DFT results

r2SCAN+rVV10 predicts that PdSnSe2 (Pmn21) has a total magnetic moment of 0.00 μB per formula unit.
r2SCAN meta-GGA predicts that La4Ni3O10 (Cmce) has a total magnetic moment of 4.00 μB per formula unit.
r2SCAN+rVV10 gives LiIn7Te4Se16 (I-4) (remark: the magnetic order is undecided) a total magnetic moment of 2.00 μB per formula unit.
r2SCAN meta-GGA predicts that Zr2RuSb2 (F-43m) has a total magnetic moment of 0.00 μB per formula unit.